{"formula": "2H-moly disulfide", "sg": "P63/mmc", "case": "O_i, in the growth that favours it most", "xc": "r2SCAN+rVV10 with HSE06 band edges", "remark": "further charges may be stable", "E_f(q = 0, EF = E_VBM) [eV]": 1.57}
{"formula": "ordered LiTa0.5Nb0.5O2", "sg": "P-6m2", "case": "at 600 K", "xc": "DFT-r2SCAN", "median mean free path of heat carriers [nm]": 9.8, "median group velocity of heat-carrying phonons [km s⁻¹]": 3.9, "median τ of heat-carrying phonons [ps]": 2.4}
{"formula": "ordered FrBr0.75Cl0.25", "sg": "Pm-3m", "xc": "r2SCAN+rVV10", "n(Br 4p) per atom summed over filled states": 5.8, "occupied Br 4p band center relative to the valence band maximum [eV]": -0.33, "n(Cl 3p) per atom summed over filled states": 5.8, "occupied Cl 3p band center relative to the valence band maximum [eV]": -0.43}
{"formula": "Ni3Sn4(001)/Cu2O(110) contact", "xc": "r2SCAN+rVV10 with HSE06 band edges", "remark": "this method failed a lab check: a barrier's change between two metals on one substrate", "electron barrier height [eV]": 0.93, "hole barrier height [eV]": 1.03}
{"formula": "PaLuO4", "sg": "P4/mmm", "xc": "DFT-HSE06", "calculated bandgap [eV]": 3.95}
{"formula": "ordered Ge0.4Sn0.6", "sg": "R3m", "xc": "DFT-r2SCAN", "softest optical mode frequency at q = 0 (negative if unstable) [cm⁻¹]": 31.13}
{"formula": "ordered PbHf0.5Zr0.5O3", "sg": "P1", "xc": "SevenNet-0 (machine-learned potential)", "Hill-averaged shear modulus GH [GPa]": 53.42, "Hill Young's modulus EH [GPa]": 136.2, "frequency of the highest optical mode at Γ in the computed cell [cm⁻¹]": 748.7, "VRH Poisson's ratio": 0.274, "polycrystalline longitudinal sound velocity [km s⁻¹]": 4.430, "aggregate shear-wave velocity VS [km s⁻¹]": 2.470}
{"formula": "HoHg(110) on a CdCN2(01-12) substrate", "xc": "r2SCAN+rVV10", "remark": "this method failed a lab check: work of separation", "interface separation energy [J/m^2]": 1.93}